Calculated properties

The (110) surface of Au2TiAl (Fm-3m) was studied in r2SCAN+rVV10, where its surface energy per unit area equals 1.63 J m-2.

Cs$_{3}$V$_{2}$Br$_{9}$ (P6$_{3}$/mmc) was studied in r2SCAN+U+rVV10, where its conduction-band effective mass parallel to the ab plane equals 2.3 m₀ and its electron m* (∥ c) equals 1.8 m₀.

Within DFT (r2SCAN), ScMgAl (P6$_{3}$/mmc) is found to have an interband ε$_{2}$ at 0.5 eV of 48, an interband ε$_{2}$ at 0.75 eV of 52, an interband ε$_{2}$ at 1 eV of 31, an interband ε$_{2}$ at 1.25 eV of 22, an interband ε$_{2}$ at 1.5 eV of 21 and an interband ε$_{2}$ at 2 eV of 13.

Within r2SCAN+rVV10, I4/m CsAgO(100) on Pmc21 AlGaN2(010) [wurtzite (10-10)] is found to have an ideal work of separation of 0.92 J m-2, a shortest interatomic distance across the interface of 1.82 Å and a potential step due to the interface dipole of -1.77 eV.

La$_{2}$Cu$_{4}$Zn$_{3}$Al (P$\bar{4}$m2) was studied in DFT (r2SCAN), where its shortest Cu–Zn bond length equals 2.44 Å, its shortest Cu–Al bond length equals 2.50 Å and its shortest La–Cu bond length equals 3.18 Å.

Within hybrid DFT (HSE06), Sn$_{2}$MoO$_{6}$ (P4$_{2}$/mnm) is found to have a largest absolute integrated magnetization in any Mo atomic sphere of 1.11 μ_B.

Heusler MnRh2Sn (Fm-3m) was studied in HSE12 (remark: without LO-TO splitting), where its highest-frequency Γ mode without LO–TO splitting equals 223 cm^-1.

the hexagonal ScAl$_{3}$C$_{3}$(0001)/rhombohedral MoS$_{2}$(0001) interface, lattice match 2 was studied in r2SCAN+rVV10, where its ideal work of separation equals 1.31 J m-2 and its shortest interatomic distance across the interface equals 2.78 Å.